Calculated properties

compound & symmetry & functional & remark & result \\
\hline
Na4Ni3Sb2O10 & C2/m & r²SCAN+U & - & energy above the convex hull 18 meV atom⁻¹; density ρ 5.13 g/cm^3; heat of formation with spin-orbit effects included -1.693 eV atom⁻¹ \\
C9H14O4S & P-1 & r²SCAN+rVV10 & - & energy above the convex hull 199 meV atom⁻¹; atomisation energy per atom 4.49 eV atom⁻¹; density ρ 1.52 g/cm^3 \\
AgBiO$_{2}$ & P2$_{1}$/m & r²SCAN+rVV10 & - & energy above the convex hull 48 meV atom⁻¹; atomisation energy per atom 3.71 eV atom⁻¹; density ρ 8.64 g/cm^3; heat of formation with spin-orbit effects included -0.757 eV atom⁻¹ \\
FeRuO$_{4}$ & P2$_{1}$/c & r²SCAN+U & - & energy above the convex hull 0.0 meV atom⁻¹; density ρ 5.81 g/cm^3 \\
CsTlFe$_{2}$Cl$_{8}$ & C2/m & r²SCAN+U+rVV10 & - & energy above the convex hull 35 meV atom⁻¹; density ρ 3.19 g/cm^3; heat of formation with spin-orbit effects included -1.282 eV atom⁻¹ \\
NaLiTcF$_{6}$ & P$\bar{3}$1c & r²SCAN & - & energy above the convex hull 8 meV atom⁻¹; atomisation energy per atom 4.39 eV atom⁻¹; density ρ 3.53 g/cm^3 \\
K3Tb2DySe6 & C2/m & r²SCAN+rVV10 & 4f levels left out & energy above the convex hull 0.0 meV atom⁻¹; density ρ 5.19 g/cm^3 \\
RbTl2MnCl5 & I4/mcm & r²SCAN+U+rVV10 & - & energy above the convex hull 19 meV atom⁻¹; density ρ 4.74 g/cm^3; heat of formation with spin-orbit effects included -1.530 eV atom⁻¹ \\